{"formula": "CuPd2Te4", "sg": "C2/m", "xc": "DFT-r2SCAN", "stiffness coefficient c44 [GPa]": 20.0, "stiffness coefficient c55 [GPa]": 21.2, "stiffness coefficient c66 [GPa]": 29.0, "stiffness coefficient c15 [GPa]": -0.5, "stiffness coefficient c25 [GPa]": -8.4, "stiffness coefficient c35 [GPa]": -11.1}
{"formula": "KScO2", "sg": "R-3m", "xc": "r²SCAN shifted to the HSE06 gap", "RI at 589 nm (polarization ⊥ c)": 1.91, "n (E ∥ c, λ = 589 nm)": 1.82}
{"formula": "Fe7Al8", "sg": "C2221", "xc": "DFT-r2SCAN", "modulus of rigidity [GPa]": 69, "elastic modulus [GPa]": 175}
{"formula": "Pd6ZnIn", "sg": "P4/mmm", "xc": "DFT-r2SCAN", "Drude plasma energy ħΩ_p [eV]": 5.54, "Fermi-surface rms average of v_F [×10⁵ m/s]": 4.50, "ρλ [×10⁻¹⁶ Ω m²]": 8.91, "plasma frequency along the direction where it is lowest [eV]": 5.45, "Drude plasma energy (maximum over directions) [eV]": 5.72, "ρλ product along the best axis [×10⁻¹⁶ Ω m²]": 8.46}
{"formula": "MgCo2F6", "sg": "R3", "xc": "r²SCAN+U and PBEsol+U", "low-frequency dielectric constant": 5.3}
{"formula": "Mn2CoGe", "sg": "F-43m", "xc": "PET-OMat-S (machine-learned potential)", "lowest zone-center optical phonon frequency (negative if imaginary) [1/cm]": 215.7}
{"formula": "ZrOsSi", "sg": "Pnma", "case": "positive charge carriers (holes)", "xc": "HSE06+SOC", "peak thermoelectric power factor per relaxation time at room temperature [×10¹⁰ W/(m K² s)]": 11, "peak thermoelectric power factor per relaxation time at 600 K [×10¹⁰ W/(m K² s)]": 28, "peak thermoelectric power factor per relaxation time at 900 K [×10¹⁰ W/(m K² s)]": 39}
{"formula": "Ca2HfTaAs4", "sg": "P2/m", "xc": "DFT-r2SCAN", "mean atomic volume [Å3/atom]": 21.9}